According to HSEsol, RuPtRhAl [F-43m, no. 216] (in the RuPtNiAl lattice) (remark: doubtful: the average over energy may be far from the value at the Fermi level itself, and can even change the other way) has a density of states within about 0.2 eV of the Fermi energy of 1.040 states/eV per atom.
According to PBEsol, Fe3Al [Fm-3m] (+2% biaxial strain in the (001) plane, other dimensions held) has a density of states within about 0.2 eV of the Fermi energy of 0.906 states/eV per atom, a Fermi velocity averaged over the Fermi surface of 2.466 10⁵ m/s, a spin polarisation near the Fermi level of -46.28 %, a largest on-site spin moment of 2.409 Bohr magnetons, an energy relative to the unstrained structure of 10.23 meV per atom and an average of the two in-plane principal stresses (tension taken as positive) of 7.193 GPa. Measurements on unstrained Fe3Al (DO3, Fm-3m) find an ordered moment of 2.18 μB (for Fe, 300 K, Fe_II site, spin moment, corrected to perfect atomic order).
At the r2SCAN level, TiVGe4 [F222, no. 22] ((001) biaxial strain, ε = +2.4%) shows a density of states within about 0.2 eV of the Fermi energy of 0.453 states/eV per atom, an energy relative to the unstrained structure of 11.61 meV per atom and an average of the two in-plane principal stresses (tension taken as positive) of 4.994 GPa.
According to r2SCAN, NbMo2S4 [C2/m, no. 12] has a density of states within about 0.2 eV of the Fermi energy of 0.360 states/eV per atom.
At the WC level, Y2ZnAlC [P4/mmm, no. 123] shows a density of states within about 0.2 eV of the Fermi energy of 0.668 states/eV per atom.
At the HSE06 level, TaNb4 [I4/mmm, no. 139] (in the TaMo4 lattice) shows a density of states within about 0.2 eV of the Fermi energy of 1.085 states/eV per atom.
At the r2SCAN level, Ir4HgTl3 [P4/mmm, no. 123] (remark: doubtful) shows a density of states within about 0.2 eV of the Fermi energy of 0.467 states/eV per atom.
According to r2SCAN, a Nb4Pt(100) slab [Fmmm, no. 69] (5.2 Å thick layer) (remark: doubtful) has a density of states within about 0.2 eV of the Fermi energy of 0.874 states/eV per atom.
At the BEEF-vdW level, MoSTe [P3m1, no. 156] shows a density of states within about 0.2 eV of the Fermi energy of 0.356 states/eV per atom.
According to r2SCAN, W2B [I4/mcm, no. 140] ((110) biaxial strain, ε = -1.5%) has a density of states within about 0.2 eV of the Fermi energy of 0.526 states/eV per atom, an energy relative to the unstrained structure of 11.31 meV per atom and an average of the two in-plane principal stresses (tension taken as positive) of -10.37 GPa.
At the PBEsol level, the (010) surface of Hf6In5Sb [Cmmm] (6.6 Å film) shows a density of states within about 0.2 eV of the Fermi energy of 0.887 states/eV per atom.
At the LDA (VWN) level, InAlPAs [I41md, no. 109] shows a density of states within about 0.2 eV of the Fermi energy of 0.390 states/eV per atom.
At the LDA level, YZrInAl [P4mm, no. 99] shows a density of states within about 0.2 eV of the Fermi energy of 0.742 states/eV per atom and a Fermi velocity averaged over the Fermi surface of 3.308 10⁵ m/s.
According to PBEsol, Y2NO [R-3m, no. 166] has a density of states within about 0.2 eV of the Fermi energy of 0.241 states/eV per atom, a Fermi velocity averaged over the Fermi surface of 7.990 10⁵ m/s, a polycrystalline shear modulus in the Voigt-Reuss-Hill approximation of 112.9 GPa, a VRH-averaged elastic modulus E of 276.4 GPa, an elastic constant C11 of 319.4 GPa and an elastic constant C12 of 86.95 GPa.
According to PBEsol, NiRu [Pm-3m] (on the lattice of NiMn) has a density of states within about 0.2 eV of the Fermi energy of 1.155 states/eV per atom, a Fermi velocity averaged over the Fermi surface of 4.194 10⁵ m/s and a largest on-site spin moment of 0.000 Bohr magnetons.
According to TM, NbMnRuGa [F-43m, no. 216] ((001) biaxial strain, ε = -3%) has a density of states within about 0.2 eV of the Fermi energy of 0.778 states/eV per atom, a Fermi velocity averaged over the Fermi surface of 2.119 10⁵ m/s, a spin polarisation near the Fermi level of -87.38 % and a largest on-site spin moment of 0.984 Bohr magnetons.